Simulation summary

## ZnO in F-43m, +1.12% shear strain between [001] and [110]
r2SCAN results
strain energy per atom: 0.334 meV atom⁻¹
shear stress component: 0.800 GPa

## MgCaSe2 in No. 166, H_i, at the defect's most favorable μ limit
r2SCAN with HSE06 band edges results
defect formation energy E^f for a mid-gap Fermi level: 2.34 eV

## SnYNaCl6 in No. 163
r2SCAN+rVV10 results
hull distance: 31 meV atom⁻¹
energy of cohesion: 3.93 eV per atom
density ρ: 2.97 g/cm³
E_form (SOC): -2.053 eV per atom

## indium(III) molybdate in No. 60
r2SCAN results
indium 5s occupation number per atom: 0.5
occupied In 5s band center relative to the valence band maximum: -5.26 eV
indium 5p occupation number per atom: 0.6
occupied In 5p band center relative to the valence band maximum: -3.52 eV
molybdenum 4d occupation number per atom: 3.4
occupied Mo 4d band center relative to the valence band maximum: -3.33 eV

## Ti4Pd3CaO12 in No. 204, Ta_Ti, 1-in-8 replacement
r2SCAN results
lattice constant a: 7.536 Å
average distance from the impurity site to the 6 nearest atoms: 1.992 Å
volume change per atom: 1.252 %

## RbMoBr6 in C2/c
r2SCAN+U+rVV10 shifted to the HSE06 gap results
refractive index extrapolated to infinite wavelength: 2.65
ε_inf: 7.05
real part of the complex refractive index at 589 nm: 1.76
birefringence Δn at long wavelengths: 0.762
Δn at 589 nm: 0.784
direct absorption edge (α = 1 μm⁻¹): 1.10 eV

## orthorhombic copper zinc silicon selenide
r2SCAN + SOC results
SOC-induced valence-band spin splitting: 0.00 meV
α (VB spin splitting): 0.06 eV Å
spin-splitting energy ΔE (CB): 0.00 meV
conduction-band spin-splitting constant α: 0.07 eV Å

## interface of Mg0.75Cd0.25S with Ge0.875Si0.125 on Ge(110)
HSE06 + SOC results
remark: this method failed a lab check: barrier for electrons
conduction band discontinuity ΔEc (positive if higher in Ge0.875Si0.125): -0.118 eV

## CrO2(110)/Ti8C5(01-12)
r2SCAN+rVV10 results
work of separation per unit area: 7.17 J/m2
shortest nearest-neighbour distance across the interface: 1.91 Å
contact potential difference Φ(CrO2) − Φ(Ti8C5): 2.25 eV

## C2H8MnN10 in No. 4
r2SCAN+rVV10 results
elastic stiffness C46: 2.2 GPa

## cubic double perovskite MoCaBa2O6(100) surface
r2SCAN results
remark: from the mean of two faces 1.0 eV apart; about 0.4 eV more on a face of like energy
surface semi-local DFT ionization potential (IP): 5.18 eV
E_vac − E_CBM (semilocal DFT): 2.68 eV

## NP-SnPdLa
r2SCAN results
La 5d projected DOS at the Fermi level (states/eV per La atom): 0.84
La 4f projected DOS at the Fermi level (states/eV per La atom): 0.11
Pd 4d projected DOS at the Fermi level (states/eV per Pd atom): 0.36
Sn 5s projected DOS at the Fermi level (states/eV per Sn atom): 0.038
Sn 5p projected DOS at the Fermi level (states/eV per Sn atom): 0.89

## Ta2Ni2Mg2O9 in No. 165, temp. 300 K
r2SCAN+U results
a-axis lattice thermal conductivity: 7.9 W m⁻¹ K⁻¹
b-axis lattice thermal conductivity: 7.9 W m⁻¹ K⁻¹
κL along c: 8.4 W m⁻¹ K⁻¹

## Cs5Cu3I2Cl6 in Cmcm
r2SCAN + SOC results
SOC-induced valence-band spin splitting: 0.00 meV
α (VB spin splitting): 0.00 eV Å
spin-splitting energy ΔE (CB): 0.00 meV
conduction-band spin-splitting constant α: 0.00 eV Å

## La3AuSiSe7 in P63
r2SCAN+rVV10 and r2SCAN results
frequency of the most intense IR-active phonon: 153 1/cm
integrated intensity of the strongest infrared absorption band: 868 km/mol
total IR intensity: 3314 km/mol
frequency of the highest polar LO mode: 445 1/cm

## ZnBa3Sb2O9 in No. 164
r2SCAN + SOC results
SOC-induced valence-band spin splitting: 0.00 meV
α (VB spin splitting): 0.00 eV Å
spin-splitting energy ΔE (CB): 0.00 meV
conduction-band spin-splitting constant α: 0.00 eV Å

## CuRh2Nb in No. 123
r2SCAN results
remark: metallic, and in good metals electrons carry most of the heat
κel at 300 K from the Wiedemann–Franz relation: 60 W m⁻¹ K⁻¹
Pugh's ratio B/G: 2.27
vl: 5.95 km/s
transverse sound velocity: 3.13 km/s
vm: 3.50 km/s
Debye temperature (ΘD): 432 K
κL,min: 1.2 W m⁻¹ K⁻¹

## In3SiF7 in Cm
r2SCAN+rVV10 results
hole band mass in a direction inclined at 2° to [001]: 0.62 m_e
effective mass of holes in the b direction: 1.0 m_e
hole effective mass at 2° from the a* axis: 13 m_e

## Pt3Ni2 in No. 2
r2SCAN results
elastic stiffness C11: 347 GPa
elastic stiffness C12: 165 GPa
elastic stiffness C13: 164 GPa
elastic stiffness C22: 349 GPa
elastic stiffness C23: 173 GPa
elastic stiffness C33: 341 GPa

## AgK3Se2 in No. 167
r2SCAN + SOC results
r2SCAN Eg w/ SOC: 2.41 eV

## BeHgTe2 in No. 33
r2SCAN and r2SCAN+rVV10 results
remark: signs depend on the cell's orientation
ionic contribution to the clamped EO tensor element r33: 2.62 pm/V
ionic contribution to the clamped EO tensor element r23: -2.79 pm/V
ionic contribution to the clamped EO tensor element r51: -1.62 pm/V
ionic contribution to the clamped EO tensor element r42: -1.05 pm/V
ionic contribution to the clamped EO tensor element r13: -0.91 pm/V

## CuCo5S8 in F-43m
r2SCAN results
unscreened Drude ħω_p: 1.77 eV
first (lowest) plasmon energy: 22.13 eV
solar absorptivity of the opaque material: 58 %
luminous transmittance of a 10 nm thick film: 31 %
avg. Im ε_inter for λ from 800 to 2500 nm: 17

## Bi8Te3 in R-3m, at 8 GPa
GFN1-xTB (tight binding) results
cell volume per atom: 29.6 A^3/atom

## Ta3VPd4 in I4mm
PET-OMat-S (machine-learned potential) results
heat of formation: -0.32 eV per atom